* Fe3Rh2Ga3 in R3m: r2SCAN meta-GGA work of adhesion to MgO(001) by r2SCAN 0.47 J/m², wetting ratio with MgO(001) by r2SCAN 0.16
* tetragonal NaSc₂₆Bi₁₃ in I4/mmm, partner: MgO(001): r2SCAN meta-GGA work of adhesion to MgO(001) by r2SCAN 1.69 J/m²